Simulation summary

When SrMn3(CO3)4 (#155) is calculated with r2SCAN+U, the number of 3d electrons per manganese atom in filled states is 5.2, the barycentre of the filled part of the Mn 3d band referenced to the valence band edge Ev is -2.29 eV, the number of 2p electrons per carbon atom in filled states is 1.4, the barycentre of the filled part of the C 2p band referenced to the valence band edge Ev is -7.25 eV, the number of 2p electrons per oxygen atom in filled states is 4.9 and the barycentre of the filled part of the O 2p band referenced to the valence band edge Ev is -4.43 eV. We ran DFT-r2SCAN on Kurrol's salt potassium metaphosphate and found that its number of 3p electrons per potassium atom in filled states is 6.0, its barycentre of the filled part of the K 3p band referenced to the valence band edge Ev is -10.57 eV, its number of 3p electrons per phosphorus atom in filled states is 1.2, its barycentre of the filled part of the P 3p band referenced to the valence band edge Ev is -5.12 eV, its number of 2p electrons per oxygen atom in filled states is 5.0 and its barycentre of the filled part of the O 2p band referenced to the valence band edge Ev is -2.43 eV.